DFT results

We ran r2SCAN on orthorhombic Ce$_3$Rh$_2$Ga$_2$ [Pbcm] and found that its maximum atomic magnetic moment μ$_{max}$ is 0.94 Bohr magnetons, its magnetic polarization J is 0.00 T, its Fermi-level spin polarization magnitude is 0.00 % and its energetic preference for ferromagnetism over the lowest-lying alternative ordering is -6 meV per magnetic atom.

When holes in Ba2Pt3O8 [C2/m] is calculated with r2SCAN with spin–orbit coupling (remark: The undoped crystal's own electrons and holes change the coefficient by 10 μV/K or more up to 10¹⁸ per cm³ at 900 K, and the second set's often at heavier doping and lower temperature too. Those values hang on the gap, and on giving electrons and holes the same relaxation time. r2SCAN usually makes a gap too narrow. HSE06 gives these bands a gap of 2.56 eV), the Seebeck coefficient at 600 K and a carrier concentration of 1e+18 cm⁻³ is 703 μV K⁻¹, the Seebeck coefficient at 600 K and a carrier concentration of 1e+19 cm⁻³ is 504 μV K⁻¹, the Seebeck coefficient at 600 K and a carrier concentration of 1e+20 cm⁻³ is 307 μV K⁻¹ and the Seebeck coefficient at 600 K and a carrier concentration of 1e+21 cm⁻³ is 119 μV K⁻¹.

We ran r2SCAN on the rhombohedral ScTa$_4$C$_5$(0001) surface [R$\bar{3}$m] (a half-occupied layer of Sc termination above C) and found that its direction-averaged surface stress (tensile positive) is 0.6 N/m.

We ran r2SCAN+rVV10 with HSE06 band edges on TiSi(001) on top of In$_2$Si$_2$O$_7$(110) (remark: this method failed a lab check: a barrier's change between two metals on one substrate) and found that its Schottky barrier to the conduction band is 0.544 eV and its Schottky barrier to the valence band is 4.23 eV.

When tetragonal Cu$_2$RuO$_5$ [P4mm] is calculated with r2SCAN+rVV10, the D$_{calc}$ is 3.64 g/cm^3.

We ran r2SCAN on rhombohedral La$_6$CoIrPt$_2$ [R3] and found that its distance between the nearest lanthanum and cobalt atoms is 2.79 Å, its distance between the nearest lanthanum and iridium atoms is 2.87 Å and its distance between the nearest lanthanum and platinum atoms is 2.97 Å.

We ran r2SCAN on hexagonal LaCuZn$_3$ [P6$_3$/mmc] and found that its distance between the nearest copper and zinc atoms is 2.47 Å and its distance between the nearest lanthanum and zinc atoms is 3.11 Å.

We ran r2SCAN on hexagonal ErZn$_5$ [P6$_3$/mmc] and found that its mean Er Bader volume is 16.8 Å³ and its mean Zn Bader volume is 16.3 Å³.

We ran r2SCANh on triclinic PbLa$_3$Mo$_6$O$_{24}$ [P1] and found that its atomic volume is 14.9 Å3/atom.

When trigonal PdRhTeO$_6$ [P$\bar{3}$1c] is calculated with r2SCAN, the Pugh's ductility index (B/G) is 2.91, the longitudinal elastic wave velocity (v$_l$) is 5.63 km/s, the transverse elastic wave velocity v$_t$ is 2.73 km/s, the average acoustic velocity is 3.07 km/s, the T$_D$ is 407 K and the minimum lattice thermal conductivity κ$_{min}$ is 1.2 W m-1 K-1.

When Zn vacancy in ZnIn2SnP4 [I-42m] (in the growth that favours it most) is calculated with r2SCAN with HSE06 band edges (remark: further charges may be stable), the defect formation energy of the +4 charge state for E$_F$ at the valence band edge is 2.06 eV, the defect formation energy of the +3 charge state for E$_F$ at the valence band edge is 1.79 eV, the defect formation energy of the +2 charge state for E$_F$ at the valence band edge is 1.48 eV, the defect formation energy of the +1 charge state for E$_F$ at the valence band edge is 2.00 eV, the defect formation energy of the 0 charge state for E$_F$ at the valence band edge is 2.48 eV and the defect formation energy of the -2 charge state for E$_F$ at the valence band edge is 3.57 eV.

When trigonal Ta$_2$CTeS [P3m1] is calculated with r2SCAN+rVV10, the C-site V$_{zz}$ is 0.04 ×10²¹ V/m², the EFG asymmetry (C) is 0.00, the Te-site V$_{zz}$ is -15.9 ×10²¹ V/m², the EFG asymmetry (Te) is 0.00, the S-site V$_{zz}$ is -1.81 ×10²¹ V/m² and the EFG asymmetry (S) is 0.00.

We ran HSE06 on Cr$_{Zn}$ in tetragonal zinc cyanamide [I$\bar{4}$2d] and found that its free-to-bound emission linewidth at 300 K (electron capture in charge state +1) is 0.72 eV.

We ran r2SCAN on monoclinic CaEu$_2$B$_{10}$O$_{19}$ [C2] and found that its m$_e$* (DOS) is 13 m0, its N$_C$ (300 K) is 1.2e+21 cm⁻³, its CB1–CB2 separation within the CBM spin channel is 0.03 eV, its absolute energy difference between the majority- and minority-spin conduction band edges is 4.02 eV, its effective mass of a hole (m*$_h$) is 8.9 m0 and its density of states effective mass of holes is 8.6 m0.

We ran r2SCAN+rVV10 on hexagonal RbNi$_2$In$_9$ [P6/mmm] and found that its K$_0$ is 54 GPa.

We ran TPSSh on tetragonal MgZnHg$_2$Te$_4$ [I$\bar{4}$2m] (under biaxial strain of +3% in the (001) plane, other dimensions fixed) and found that its calculated direct gap E$_g$,dir is 0.884 eV.

When Pt2Zn [Pnma] is calculated with r2SCAN, the Zn-site V$_{zz}$ is -2.25 ×10²¹ V/m², the EFG asymmetry (Zn) is 0.70, the Zn quadrupolar coupling constant C$_Q$ (absolute value) is 6.63 MHz and the highest zero-field quadrupole resonance frequency of the Zn nuclei is 1.84 MHz.

When triclinic Y$_4$Se$_7$S [P1] is calculated with r2SCAN, the m$_e$* is 0.39 m0.

We ran r2SCAN+rVV10 on Sc$_2$C(01$\bar{1}$1) on a MnTe(10$\bar{1}$0) substrate (remark: this method failed a lab check: work of separation) and found that its work of separation is 1.34 J/m².

When tetragonal ZrAu [P4/mmm] is calculated with r2SCAN, the mean Zr Bader volume is 14.9 Å³ and the mean Au Bader volume is 24.4 Å³.

When In$_{Ba}$ in monoclinic BaIn$_2$O$_4$ [P2$_1$/m] (defect formation energy minimized over growth conditions) is calculated with r2SCAN with HSE06 band edges (remark: further charges may be stable), the defect formation energy of the +1 charge state for E$_F$ at the valence band edge is -0.72 eV, the defect formation energy of the 0 charge state for E$_F$ at the valence band edge is 1.96 eV and the defect formation energy of the -1 charge state for E$_F$ at the valence band edge is 4.59 eV.

When rhombohedral zirconium diselenide [R$\bar{3}$m] is calculated with r2SCAN with spin–orbit coupling (remark: The undoped crystal's own electrons and holes change the coefficient by 10 μV/K or more up to 10¹⁹ per cm³ at 600 K and up to 10¹⁹ at 900 K, and the second set's often at heavier doping and lower temperature too. Those values, of which some even have their sign reversed, hang on the gap, and on giving electrons and holes the same relaxation time. r2SCAN usually makes a gap too narrow. HSE06 gives these bands a gap of 0.71 eV), the undoped Seebeck coefficient at 300 K in the density-of-states scattering model is 497 μV K⁻¹, the undoped Seebeck coefficient at 600 K in the density-of-states scattering model is 184 μV K⁻¹ and the undoped Seebeck coefficient at 900 K in the density-of-states scattering model is 87 μV K⁻¹.

When Lu4PuN5 (lutetium plutonium nitride) [I4/mmm, tetragonal] is calculated with r2SCAN, the mean Lu Bader volume is 12.3 Å³, the mean Pu Bader volume is 17.0 Å³ and the mean N Bader volume is 14.2 Å³.

We ran r2SCAN on orthorhombic La$_6$ZnSi$_2$ [Immm] and found that its calculated band gap is 0.00 eV.